r2SCAN gives YBeSi (P-6m2) a volume of the conventional unit cell of 52.71 Å³, a number of formula units Z of 1 and a volume per atom of 17.57 Å³.